Compound  Symmetry  Theory  Result
Cs2TiBr6  Fm-3m  DFT-r2SCAN  cell volume V (Z = 4) 1269 Å³
MgBe3H4F4  C2  DFT-PBEsol  cell volume V 294.6 Å³; number of formula units Z 2